Simulation summary

crystal; space group; method; remark; result
HfZr₂Ti₃Al₆; C2/m; hybrid DFT (HSE06); -; "unit cell volume 422.6 Å³; number of formula units Z 2"
Cu₂InGaTe₄; I4̄; PET-OMat-S (machine-learned potential); -; "unit cell volume 474.6 Å³; number of atoms in the cell 16; volume per atom 29.66 Å³"
PbTiO3; Fd-3m; r2SCAN+rVV10; -; "unit cell volume 1066 Å³; number of atoms in the cell 80; volume per atom 13.33 Å³"
rocksalt NaF; Fm3̄m; DFT-PBE; -; "unit cell volume (Z = 4) 103.3 Å³; volume per atom 12.92 Å³"
Be4Si4SbNAs6; P1; hybrid DFT (HSE06); -; "unit cell volume 285.2 Å³; number of atoms in the cell 16; volume per atom 17.83 Å³"
Hf₂Ta₃CrC₆; Cm; MACE-MPA-0 (machine-learned potential); -; unit cell volume (Z = 2) 269.2 Å³
Gd₂SnAt₂; P3̄m1; r2SCAN+rVV10; -; unit cell volume (Z = 1) 187.2 Å³
Cs2PoI6; Fm-3m; DFT-PBEsol; -; unit cell volume (36 atoms) 1609 Å³
Mo3Co3Pt2; Pmm2; hybrid DFT (HSE06); doubtful; unit cell volume (8 atoms) 115.3 Å³
rocksalt DyAs; -; DFT (r2SCAN); -; "unit cell volume 195.3 Å³; number of formula units Z 4; volume per atom 24.41 Å³"
Cd₃Ni₄O₈; R3̄m; DFT (r2SCAN); -; "unit cell volume (hexagonal axes) 502.2 Å³; number of formula units Z 3"
K2GeAs2; Ibam; HSE06+D3; -; "unit cell volume 575.6 Å³; number of formula units Z 4; volume per atom 28.78 Å³"
K₆OTe₂; P3̄m1; r2SCAN+rVV10; -; unit cell volume (Z = 1) 286.2 Å³
1T-PtSe2; P-3m1; DFT (LDA); -; unit cell volume (Z = 1) 57.55 Å³
MnSb₂; I4/mcm; MS-B86bl; -; "unit cell volume 250.8 Å³; number of formula units Z 4"
AsTe₃; P1; r2SCAN+rVV10; -; "unit cell volume (Z = 8) 1093 Å³; volume per atom 34.15 Å³"
Ba₂NiGe₃; Fmmm; DFT (r2SCAN); -; "unit cell volume 1260 Å³; number of atoms in the cell 48"
Tl₄Zr₃Se₈; R3̄m; r2SCAN+rVV10; -; unit cell volume (hexagonal axes, Z = 3) 1211 Å³
Sc3InAl2N6; C2; DFT (r2SCAN); -; unit cell volume (Z = 2) 254.9 Å³
Mg₄S₂SeTe; R3m; DFT-PBEsol; -; "unit cell volume (hexagonal axes) 635.1 Å³; number of formula units Z 3"
Hg2SSe; P3m1; PET-OMat-S+D3(BJ) (machine-learned potential); -; unit cell volume (12 atoms) 332.4 Å³
RbNaLi₆Si₈O₂₀; C2/m; r2SCAN+rVV10; -; "unit cell volume 1799 Å³; number of atoms in the cell 144"
SrMg2N2; P-3m1; DFT (LDA); -; "unit cell volume 69.08 Å³; number of atoms in the cell 5"
ScZrP₂; P4/mmm; PET-OMAD-S (machine-learned potential); -; "unit cell volume 71.62 Å³; number of formula units Z 1"
BaCuAg₂In; I4mm; PET-OMat-S (machine-learned potential); -; "unit cell volume 250.9 Å³; number of formula units Z 2"
NaCeS₂; R3̄m; DFT (r2SCAN); -; "unit cell volume (hexagonal axes) 298.8 Å³; number of formula units Z 3"
LiAg₂; P3̄m1; PET-OMat-S (machine-learned potential); -; "unit cell volume 50.66 Å³; number of atoms in the cell 3"
LiTlF₄; Cmmm; DFT (r2SCAN); -; "unit cell volume (Z = 2) 155.3 Å³; volume per atom 12.94 Å³"
pyrite-type GeO₂; -; DFT-PBE; -; "unit cell volume (12 atoms) 108.3 Å³; volume per atom 9.027 Å³"
Li₂MnO₂; I2₁2₁2₁; hybrid DFT (HSE06); -; "unit cell volume (20 atoms) 203.8 Å³; volume per atom 10.19 Å³"
La₂CuZnAl₆; P4mm; PET-OMat-S (machine-learned potential); -; "unit cell volume (Z = 1) 201.4 Å³; volume per atom 20.14 Å³"
CuAlSO; P2/m; MACE-MPA-0 (machine-learned potential); -; "unit cell volume 107.9 Å³; number of formula units Z 2"